Boltzmann equation in PET-OMat, on a structure that the potential relaxed and DFT didn't predicts that the copper manganese gallium sulfide CuMn4GaS8 (space group F-43m) (temperature: 300) has an average phonon thermal conductivity at 300 K from Boltzmann transport with an ML potential of 9.50 W/mK, a highest principal lattice thermal conductivity at 300 K from the Peierls–Boltzmann equation with a machine-learned force field of 9.50 W/mK, a lowest principal lattice thermal conductivity (LTC) at 300 K from a phonon BTE calculation with a machine learning potential (MLP) of 9.50 W/mK, a ratio of κ_L along the most conductive direction to that along the least conductive at 300 K (Boltzmann transport, ML interatomic potential) of 1.00, an isotopically pure mean κ_L at 300 K (MLIP, BTE) of 9.54 W/mK and a phonon ⟨Γ/ω⟩ at 300 K (MLIP, BTE) of 1.10 %. Boltzmann equation in PET-MAD, on a structure that the potential relaxed and DFT didn't gives barium arsenate (space group R-3m) (temperature: 300) an average phonon thermal conductivity at 300 K from Boltzmann transport with an ML potential of 1.69 W/mK, a highest principal lattice thermal conductivity at 300 K from the Peierls–Boltzmann equation with a machine-learned force field of 2.07 W/mK, a lowest principal lattice thermal conductivity (LTC) at 300 K from a phonon BTE calculation with a machine learning potential (MLP) of 1.50 W/mK, a ratio of κ_L along the most conductive direction to that along the least conductive at 300 K (Boltzmann transport, ML interatomic potential) of 1.38, an isotopically pure mean κ_L at 300 K (MLIP, BTE) of 1.69 W/mK and a phonon ⟨Γ/ω⟩ at 300 K (MLIP, BTE) of 4.08 %. Boltzmann equation in PET-MAD, on a structure that the potential relaxed and DFT didn't gives the indium aluminum antimonide In2AlSb3 (space group I-4m2) (temperature: 300) an average phonon thermal conductivity at 300 K from Boltzmann transport with an ML potential of 11.06 W/mK, a highest principal lattice thermal conductivity at 300 K from the Peierls–Boltzmann equation with a machine-learned force field of 12.26 W/mK, a lowest principal lattice thermal conductivity (LTC) at 300 K from a phonon BTE calculation with a machine learning potential (MLP) of 8.66 W/mK, a ratio of κ_L along the most conductive direction to that along the least conductive at 300 K (Boltzmann transport, ML interatomic potential) of 1.42, an isotopically pure mean κ_L at 300 K (MLIP, BTE) of 11.12 W/mK and a phonon ⟨Γ/ω⟩ at 300 K (MLIP, BTE) of 0.81 %. Boltzmann equation in PET-MAD, on a structure that the potential relaxed and DFT didn't gives the magnesium platinum osmium sulfide MgPtOsS4 (space group Imma) (temperature: 300) an average phonon thermal conductivity at 300 K from Boltzmann transport with an ML potential of 11.50 W/mK, a highest principal lattice thermal conductivity at 300 K from the Peierls–Boltzmann equation with a machine-learned force field of 11.82 W/mK, a lowest principal lattice thermal conductivity (LTC) at 300 K from a phonon BTE calculation with a machine learning potential (MLP) of 11.26 W/mK, a ratio of κ_L along the most conductive direction to that along the least conductive at 300 K (Boltzmann transport, ML interatomic potential) of 1.05, an isotopically pure mean κ_L at 300 K (MLIP, BTE) of 11.60 W/mK and a phonon ⟨Γ/ω⟩ at 300 K (MLIP, BTE) of 0.79 %.